Calculated properties

compound & symmetry & method & atomic volume [Å³/atom] \\
\hline
Tl2Ni(H2P2O7)2·2H2O & P-1 & r2SCAN+U+rVV10 & 11.3 \\